Computed values

Cd3BeTe4 [P-43m] | HSE06 | theoretical least direct gap: 2.10 eV | theoretical band gap with spin-orbit coupling: 1.80 eV
Cu2CdTiS2Se2 [Fmm2] | PBEsol | energy of formation: -0.63 eV per atom
Ni3B [R-3c] | HSE06 | elastic constant C33: 264.2 GPa | elastic constant C44: 63.37 GPa | Poisson's ratio (Hill average): 0.382 | longitudinal speed of sound in a polycrystal: 5.888 km/s | transverse speed of sound in a polycrystal: 2.576 km/s | elastic Debye temperature: 405.3 K
Cd4S2SeTe [P3m1], -3% uniaxial strain along [0001], other dimensions held | Stillinger-Weber (force field) | lowest optical phonon at the zone centre (negative if imaginary): 48.68 cm⁻¹
Fr2KScCl6 [Fm-3m] | r2SCAN+rVV10 | electron density of states mass: 9.2 m_e | effective density of conduction states at 300 K: 7.1e+20 per cm³ | distance to the next conduction band: 0.00 eV | hole mass: 3.2 m_e | hole density of states mass: 11 m_e | effective density of valence states at 300 K: 9.5e+20 per cm³
V3As [Pm-3n], on the lattice of V3P | HSE06 | lowest optical phonon at the zone centre (negative if imaginary): 154.4 cm⁻¹
Cu4PdSc [F-43m] | r2SCAN | shear modulus: 53.8 GPa | Young's modulus: 144 GPa | Poisson ratio: 0.34 | density: 8.37 g/cm³ | hydrostatic bulk modulus: 148 GPa | universal anisotropy index: 0.02
Heusler InZrAu2 | r2SCAN | shear modulus: 27 GPa | Young's modulus: 77 GPa